Task: estimate the rVV10 result for Li2TeI6 (space group R-3, rhombohedral) (remark: doubtful).
Answer: electron effective mass 0.89 m0

Task: estimate the r²SCAN+rVV10 result for BaGdAgSe2S (space group Cmcm, orthorhombic).
Answer: cell volume per atom 25.9 Å³/atom